DFT results

monoclinic Ba8PtSi2O14 [C2/m] by r²SCAN → energy above hull 0.0 meV/atom, cohesive energy 5.73 eV/atom, density 6.20 g/cm³, formation energy with spin-orbit coupling -2.887 eV/atom
triclinic TlAg2ICl6 [P1] by r2SCAN+rVV10 → energy above hull 32 meV/atom, cohesive energy 2.47 eV/atom, density 4.76 g/cm³, formation energy with spin-orbit coupling -0.661 eV/atom
triclinic AuSb2F12 [P-1] by r2SCAN+rVV10 → energy above hull 0.0 meV/atom, cohesive energy 3.51 eV/atom, density 5.32 g/cm³, formation energy with spin-orbit coupling -2.168 eV/atom